FeIrNiGa [#216] / DFT (r2SCAN) / total magnetic moment per atom: 1.00 μB per atom
CaIn2SnO6 [#146], 600 K / DFT (r2SCAN) / median mean free path of heat-carrying phonons: 39 nm / κ-weighted median phonon speed: 3.1 km s⁻¹ / median relaxation time of heat-carrying phonons: 9.9 ps